Calculated properties

* delta-TaN (Fm-3m, no. 225): TPSS cell volume 86.10 Å³, number of atoms in the cell 8
* spinel ZnGa2O4 (Fd-3m, no. 227): GFN1-xTB (tight binding) unit cell volume 654.2 Å³, number of formula units Z 8
* La2TeI4 (C2/m): r²SCAN+rVV10 volume of the unit cell (14 atoms) 524.6 Å³
* alpha-Sb2O3: vdW-DF-cx cell volume V (80 atoms) 1351 Å³
* ZnAl2Se3S (Cm, no. 8): r2SCAN unit cell volume 323.3 Å³, number of formula units Z 2
* Cd4STe3 (P-43m): PBEsol unit-cell volume (8 atoms) 254.1 Å³
* Ge3Si (P3m1, no. 156): PET-MAD-S 1.6 (machine-learned potential) volume of the unit cell 88.53 Å³, number of formula units Z 1
* EuF3 (P63/m, no. 176): r2SCAN unit cell volume (Z = 2) 114.9 Å³
* zinc-blende InBi: SevenNet-0 (machine-learned potential) unit-cell volume (Z = 4) 321.4 Å³, volume per atom 40.17 Å³
* HfNbN2 (Cm, no. 8): PBEsol volume of the unit cell 262.8 Å³, number of formula units Z 6, volume per atom 10.95 Å³
* KLaTi2O6 (Fm-3m): PBE volume of the conventional unit cell 486.1 Å³, number of formula units Z 4
* CrRh3 (Pm-3m, no. 221): r2SCAN volume of the conventional unit cell 54.20 Å³, number of atoms in the cell 4